DFT results

* Mo3S4SeTe (Cm): rVV10 calculated smallest direct gap 1.295 eV
* tetragonal BeCdO2 (I-42d), [100] axis strained by +2%, remaining dimensions unchanged: HSE06 calculated smallest direct gap 2.914 eV